First-principles data

HoNiSb2 (P4/nmm) by r2SCAN meta-GGA => conventional cell volume (8 atoms) 175.5 Å³
CrBe4Al (P3m1) by DFT (PBEsol) => conventional cell volume (18 atoms) 169.4 Å³
hexagonal Nb3GeO6 (P6_322, hexagonal) by optPBE-vdW => conventional cell volume 270.0 Å³, number of atoms in the cell 20
tetragonal Zr5Co3Ni (I4mm, tetragonal) by r2SCAN meta-GGA => conventional cell volume (18 atoms) 310.3 Å³
tetragonal ordered SrTi0.5Hf0.5O3 (I4/m, tetragonal) by SevenNet-l3i5 (machine-learned potential) => conventional cell volume (20 atoms) 261.6 Å³
rhombohedral VW2N3 (R32, rhombohedral) by HSE12 => conventional cell volume (hexagonal axes, 18 atoms) 169.9 Å³
monoclinic AgS (C2/c, monoclinic) by DFT (PBEsol) => conventional cell volume (8 atoms) 152.6 Å³
rhombohedral Ti4Ir3 (R-3, rhombohedral) by r2SCAN meta-GGA => conventional cell volume (hexagonal axes) 625.1 Å³, number of formula units Z 6, volume per atom 14.88 Å³
cubic PdTl2F6 (Fm-3m, cubic) by r2SCAN meta-GGA => conventional cell volume (Z = 4) 624.0 Å³, volume per atom 17.33 Å³
triclinic CsFeGe2O6 (P1, triclinic) by r2SCAN+U => conventional cell volume (Z = 1) 170.7 Å³
rhombohedral KTlCl2 (R-3m, rhombohedral) by SevenNet-0 (machine-learned potential) => conventional cell volume (hexagonal axes) 402.5 Å³, number of atoms in the cell 12
rhombohedral Na4BaBi2 (R-3m, rhombohedral) by r2SCAN meta-GGA => conventional cell volume (hexagonal axes, Z = 3) 696.8 Å³
monoclinic ordered MgBr0.25Cl0.25I1.5 (Cm, monoclinic) by r2SCAN+D3(BJ) => conventional cell volume (24 atoms) 775.4 Å³, volume per atom 32.31 Å³
monoclinic Hf2PtSe4Te2 (Cm, monoclinic) by DFT-LDA => conventional cell volume (18 atoms) 430.8 Å³
monoclinic Ca2PbSnSi2O10 (P2_1, monoclinic) by r2SCAN meta-GGA => conventional cell volume 428.2 Å³, number of formula units Z 2
tetragonal LiAgCu2Se2 (P4mm, tetragonal) by r2SCAN meta-GGA => conventional cell volume 101.3 Å³, number of atoms in the cell 6
tetragonal CaC2 (I4/mmm, tetragonal) by optB88-vdW => conventional cell volume (Z = 2) 94.14 Å³
rhombohedral Sc3Rh4 (R-3, rhombohedral) by r2SCAN+rVV10 => conventional cell volume (hexagonal axes, Z = 6) 665.7 Å³
tetragonal AgCu2TaTe4 (P-42m, tetragonal) by r2SCAN+rVV10 => conventional cell volume 221.5 Å³, number of atoms in the cell 8
cubic ZrCu4Ag (F-43m, cubic) by r2SCAN meta-GGA => conventional cell volume (Z = 4) 333.6 Å³, volume per atom 13.90 Å³
rhombohedral CaTiSb2 (R3m, rhombohedral) by MS0 => conventional cell volume (hexagonal axes, 12 atoms) 318.8 Å³
trigonal MoSSe (P-3m1, trigonal) by PET-MAD-S 1.6+D3(BJ) (machine-learned potential) => conventional cell volume 115.5 Å³, number of formula units Z 2
tetragonal MgSc2Co (P4/mmm, tetragonal) by WC => conventional cell volume (4 atoms) 75.99 Å³
cubic Sn4Ge3C (P-43m, cubic) by DFT (PBEsol) => conventional cell volume 199.5 Å³, number of atoms in the cell 8
orthorhombic TaW (Cmmm, orthorhombic) by DFT (PBEsol) => conventional cell volume 65.99 Å³, number of atoms in the cell 4, volume per atom 16.50 Å³
monoclinic CaInAlCl2F4 (C2, monoclinic) by HSE06 hybrid DFT => conventional cell volume (18 atoms) 384.4 Å³, volume per atom 21.36 Å³
tetragonal VWMo (I4mm, tetragonal) by r2SCAN meta-GGA => conventional cell volume 89.04 Å³, number of formula units Z 2
tetragonal Zn8Ag (I4/mmm, tetragonal) by r2SCAN meta-GGA => conventional cell volume 263.0 Å³, number of formula units Z 2
monoclinic ordered Mg1.5Cd0.5Hf2Au3 (Pm, monoclinic) by PET-OMat-S (machine-learned potential) => conventional cell volume (14 atoms) 286.2 Å³
orthorhombic Pb4IF7 (Cmcm, orthorhombic) by r2SCAN meta-GGA => conventional cell volume 915.4 Å³, number of atoms in the cell 48
tetragonal LiZnBN2 (I-4m2, tetragonal) by DFT (PBEsol) => conventional cell volume 119.2 Å³, number of formula units Z 2
orthorhombic AgBi5Nb4O18 (Pmc2_1, orthorhombic) by HSE06 hybrid DFT => conventional cell volume (Z = 2) 780.1 Å³